[DFT-r2SCAN] CaLa2Ir9 (space group #166): average net Bader charge per Ca atom = 1.45 e, average net Bader charge per La atom = 1.54 e, average net Bader charge per Ir atom = -0.50 e
[r²SCAN+rVV10] Cs2MnVSe4 (space group #70): average net Bader charge per Cs atom = 0.81 e, average net Bader charge per Mn atom = 1.03 e, average net Bader charge per V atom = 1.37 e, average net Bader charge per Se atom = -1.01 e
[DFT-r2SCAN] AcPdPtO6 (space group #163): average net Bader charge per Pd atom = 1.55 e, average net Bader charge per Pt atom = 1.80 e, average net Bader charge per Ac atom = 2.42 e, average net Bader charge per O atom = -0.96 e
[r²SCAN+rVV10] CsYZnSe3 (space group #63): average net Bader charge per Cs atom = 0.81 e, average net Bader charge per Y atom = 1.97 e, average net Bader charge per Zn atom = 0.73 e, average net Bader charge per Se atom = -1.17 e
[DFT-r2SCAN] Tl3Cd2SbO6 (space group #12): average net Bader charge per Tl atom = 0.69 e, average net Bader charge per Cd atom = 1.28 e, average net Bader charge per Sb atom = 2.94 e, average net Bader charge per O atom = -1.26 e
[DFT-r2SCAN] Cu8Au2Ge (space group #12): average net Bader charge per Cu atom = 0.15 e, average net Bader charge per Au atom = -0.58 e, average net Bader charge per Ge atom = -0.03 e
[DFT-r2SCAN] Gd4IrCd (space group #216): average net Bader charge per Gd atom = 0.94 e, average net Bader charge per Ir atom = -2.50 e, average net Bader charge per Cd atom = -1.27 e
[r²SCAN+rVV10] AgAlBr2Cl2 (space group #1): average net Bader charge per Ag atom = 0.55 e, average net Bader charge per Al atom = 2.41 e, average net Bader charge per Br atom = -0.70 e, average net Bader charge per Cl atom = -0.77 e
[r²SCAN+rVV10] C16H19IO3S (space group #2): average net Bader charge per C atom = 0.03 e, average net Bader charge per H atom = 0.03 e, average net Bader charge per O atom = -1.30 e, average net Bader charge per S atom = 2.63 e, average net Bader charge per I atom = 0.12 e
[DFT-r2SCAN] imiterite (Ag2HgS2) (space group P21/c): average net Bader charge per Ag atom = 0.41 e, average net Bader charge per Hg atom = 0.50 e, average net Bader charge per S atom = -0.66 e
[DFT-r2SCAN] Sc3Re2Si4 (space group #15): average net Bader charge per Sc atom = 1.53 e, average net Bader charge per Re atom = -0.92 e, average net Bader charge per Si atom = -0.68 e
[r²SCAN+rVV10] Rb2BiNpSe4 (space group #10): average net Bader charge per Rb atom = 0.79 e, average net Bader charge per Bi atom = 1.19 e, average net Bader charge per Np atom = 1.80 e, average net Bader charge per Se atom = -1.14 e
[DFT-r2SCAN] Y3Pt2Si4 (space group C2/m): average net Bader charge per Y atom = 1.80 e, average net Bader charge per Pt atom = -2.24 e, average net Bader charge per Si atom = -0.23 e
[DFT-r2SCAN] ScZr3C2 (space group #164): average net Bader charge per Sc atom = 1.50 e, average net Bader charge per Zr atom = 1.00 e, average net Bader charge per C atom = -2.26 e
[r²SCAN+U] MnFe2Ti3(PO4)6 (space group #1): average net Bader charge per Mn atom = 1.63 e, average net Bader charge per Fe atom = 1.59 e, average net Bader charge per Ti atom = 2.48 e, average net Bader charge per P atom = 3.90 e, average net Bader charge per O atom = -1.49 e
[DFT-r2SCAN] SrGeO4H2 (space group #122): average net Bader charge per Sr atom = 1.68 e, average net Bader charge per Ge atom = 2.43 e, average net Bader charge per O atom = -1.34 e, average net Bader charge per H atom = 0.64 e